Simulation summary

Within r2SCAN meta-GGA, hexagonal ScP (P6₃/mmc) is found to have an unscreened intraband plasma energy of 2.24 eV, a lowest of the three principal unscreened plasma energies of 1.99 eV, a lowest volume plasmon energy E_p of 17.51 eV, a total solar absorptance of an opaque surface of 59 %, a visible light transmittance of a 10 nm film of 32 % and a hyperbolic bandwidth of 0.00 eV.
Within r2SCAN+U, AgMgPuCl6 (P-31c) is found to have a DOS-weighted average of E − E_VBM over occupied Cl 3p states of -2.96 eV.
Within r2SCAN meta-GGA, HfMn4Zn (F-43m) is found to have a computed E_gap of 0.00 eV.
Within AM05, cubic Li₂AuIn (F4̄3m) is found to have a density of electronic states g(E) within roughly 0.2 eV on either side of the Fermi level of 0.302 states/eV per atom, an average electron speed at the Fermi level of 10.75 10⁵ m/s, a Drude ħω_p (rms average over x, y and z) of 7.474 eV and a direction-averaged resistivity scaling figure of merit (ρ_0λ) of 9.809 10⁻¹⁶ Ω m².
a tetragonal Pd₄Se(100)/cubic lanthanum aluminate (110) stack was studied in r2SCAN+rVV10, where its shortest film–substrate distance equals 2.11 angstrom and its interfacial dipole equals 0.704 eV.
Within revPBE0, InB3P2Sb2 (C2) is found to have a computed smallest direct gap of 1.224 eV.
orthorhombic TiMoTe₄ (Pmmn) was studied in rVV10, where its softest optical mode frequency at q = 0 (negative if unstable) equals 19.89 cm^-1.
Within r2SCAN+rVV10, KLiCeBr6 (P-31c) is found to have a closest Li–Br contact distance of 2.74 angstrom, a closest Ce–Br contact distance of 2.79 angstrom and a closest K–Br contact distance of 3.22 angstrom.
Within the Boltzmann equation for a metal (r2SCAN, scaled by Ziman's formula, with PBEsol's spin-orbit correction), tetragonal Ti₂NbBi (P4/mmm) is found to have a Ziman resistivity ρ_e-ph at T = 77 K (r²SCAN plus SOC correction, if any) of 4.54 μΩ-cm.
Within r2SCAN meta-GGA, In-vacancy-assisted migration of In-site Al in zinc-blende InP (triply negative) is found to have a three-dimensional migration energy of 2.18 eV and a highest saddle-point energy for solute jumps of 2.18 eV.
Within r2SCAN, of the electrons alone, at long wavelengths, orthorhombic AcZrO₂N (Pnma) is found to have a refractive index of 2.479 and an optical anisotropy Δn of 0.284.
tetragonal InGa₅Al (P4/mmm) was studied in r2SCAN meta-GGA, where its Fermi-level density of states equals 0.34 per eV per atom.
tetragonal Ti₅TaPt₂ (P4̄m2) was studied in r2SCAN meta-GGA, where its shear modulus equals 79.1 GPa, its Young's modulus equals 205 GPa, its Poisson's ratio equals 0.30, its density ρ equals 10.4 g/cm^3, its bulk modulus under hydrostatic loading equals 169 GPa and its universal anisotropy equals 0.09.
Within r2SCAN with HSE06 band edges, a native Ta interstitial (Taᵢ) in rhombohedral AgTaO₃ (R3̄c) is found to have a no-phonon line energy for hole trapping by the defect in charge state +4 of 2.87 eV, an E_rel (h⁺ capture at q = +4) of 0.66 eV, an average phonon energy ⟨ħω⟩ for hole trapping at a defect of charge +4 of 50 meV, a lower bound on the Huang–Rhys factor S for hole capture in charge state +4 of 13.2, a classical barrier height E_b for nonradiative h⁺ capture at q = +4 of 1.83 eV and a peak photon energy emitted if hole capture by the +4 charge state is radiative of 2.20 eV.
Within r2SCAN meta-GGA, tetragonal Zr₃Mn₂Ga (P4/mmm) is found to have an unscreened intraband plasma energy of 2.50 eV, a lowest of the three principal unscreened plasma energies of 1.77 eV, a lowest volume plasmon energy E_p of 15.62 eV, a localised surface plasmon Q factor (−ε_1/ε_2) for 633 nm light of 0.12, a total solar absorptance of an opaque surface of 41 % and a visible light transmittance of a 10 nm film of 21 %.
monoclinic NaTaO₂(111) (P2₁/m) was studied in r2SCAN meta-GGA, where its E_surf equals 1.17 J/m².
Within r2SCAN meta-GGA, hexagonal HfPdAs (P6̄2m) is found to have an interband contribution to ε_2 at 0.5 eV of 64, an interband contribution to ε_2 at 0.75 eV of 24, an interband contribution to ε_2 at 1 eV of 19, an interband contribution to ε_2 at 1.25 eV of 21, an interband contribution to ε_2 at 1.5 eV of 23 and an interband contribution to ε_2 at 2 eV of 15.
Pm-3m MgAg(111) on R-3m Sr2NBr(0001) was studied in r2SCAN+rVV10 with HSE06 band edges (remark: this method failed a lab check: a barrier's change between two metals on one substrate), where its Schottky barrier to the conduction band equals 0.91 eV and its Schottky barrier to the valence band equals 1.97 eV.
Within r2SCAN meta-GGA, tetragonal Sr₂Pt₃CuGe₄ (P4̄m2) is found to have a 4d-projected local density of states at the Fermi level per eV per strontium atom of 0.40, a 5d-projected local density of states at the Fermi level per eV per platinum atom of 0.28, a 3d-projected local density of states at the Fermi level per eV per copper atom of 0.15, a 4s-projected local density of states at the Fermi level per eV per germanium atom of 0.047 and a 4p-projected local density of states at the Fermi level per eV per germanium atom of 0.45.
Within r2SCAN+rVV10, 30.6Al₂O₃-30.6La₂O₃-38.7ZrO₂ glass (mol%) (remark: a learned potential made the glass) is found to have a density ρ of 5.110 g/cm^3, a Young's modulus of 110.764 GPa, an average cation coordination number of 5.885, a mean bond length of 2.211 angstrom and a formation energy per atom of -3.552 eV per atom.
tetragonal Hf₄NiAs (I422) was studied in r2SCAN meta-GGA (remark: metallic, and in good metals electrons carry most of the heat), where its ratio of bulk modulus to shear modulus equals 3.03, its longitudinal wave velocity equals 4.03 km/s, its transverse acoustic velocity equals 1.93 km/s, its mean sound speed equals 2.17 km/s, its Θ_D equals 245 K and its minimum lattice contribution to the thermal conductivity equals 0.63 W/(m·K).
Within r2SCAN+rVV10, orthorhombic Bi₄O₄TeS (Cmmm) is found to have a ΔE_f of -1.05 eV per atom.
Within HSE06 hybrid DFT, triclinic Sr₇Sn₂₃Sb₂O₃₂ (P1) is found to have a mean atomic volume of 19.0 A^3/atom.
orthorhombic Sc₆Ru₅Ag (Immm) was studied in r2SCAN meta-GGA, where its R(450 nm) equals 39 %, its R(550 nm) equals 45 %, its R(633 nm) equals 47 % and its R(650 nm) equals 47 %.
Within r2SCAN meta-GGA, triclinic Ca₅Cu₂Ir₂O₁₂ (P1) is found to have an effective density of states at the valence band edge at 300 K of 9.7e+19 cm⁻³, a ΔE to next VB (same spin) of 0.39 eV and an energy distance to the opposite-spin VBM of 0.05 eV.
Within r2SCAN meta-GGA, trigonal TiNbAs₂ (P3̄m1) (remark: metallic, and in good metals electrons carry most of the heat) is found to have a ratio of bulk modulus to shear modulus of 1.86, a longitudinal wave velocity of 5.86 km/s, a transverse acoustic velocity of 3.28 km/s, a mean sound speed of 3.65 km/s, a Θ_D of 416 K and a minimum lattice contribution to the thermal conductivity of 1.0 W/(m·K).
Within r2SCAN+U, a neutral vacant Ba site (Va_Ba) in tetragonal Ba₃FeSbO₇ (I4mm) (2a site (0, 0, 0.37), Ba-rich conditions) is found to have a Δμ_tot of 0.0 μB.
Within WC, tetragonal Mg₂AuNi (P4/mmm) is found to have a density of electronic states g(E) within roughly 0.2 eV on either side of the Fermi level of 0.454 states/eV per atom and an average electron speed at the Fermi level of 7.055 10⁵ m/s.
Within r2SCAN+U, monoclinic Ba₄CaU₃O₁₂ (C2/m) is found to have an effective density of states at the valence band edge at 300 K of 6.8e+20 cm⁻³, a ΔE to next VB (same spin) of 0.00 eV and an energy distance to the opposite-spin VBM of 2.68 eV.
orthorhombic AmZrO₃ (Pnma) was studied in r2SCAN shifted to the HSE06 gap, where its zero-frequency electronic refractive index equals 2.64, its electronic contribution to the dielectric constant equals 7.00, its real refractive index (589 nm) equals 3.16, its static electronic birefringence equals 0.059, its birefringence Δn at 589 nm equals 0.103 and its photon energy at which the direct absorption coefficient reaches 1 μm⁻¹ equals 1.58 eV.
orthorhombic SrMgCuGa₂ (Imm2) was studied in r2SCAN meta-GGA, where its computed E_gap equals 0.00 eV.
triclinic C₂₀H₂₈N₂O₄ (P1̄) was studied in r2SCAN+rVV10, where its EFG tensor eigenvalue V_zz for N equals 3.17 ×10²¹ V/m², its N quadrupolar asymmetry parameter η_Q equals 0.25, its magnitude of the N quadrupole coupling constant equals 1.57 MHz and its highest N NQR frequency equals 1.27 MHz.